Within r2SCAN meta-GGA, tetragonal C8 K4 N8 Nb1 (space group I4̄) is found to have a cell volume of 793.4 Å³ and a number of formula units Z of 2.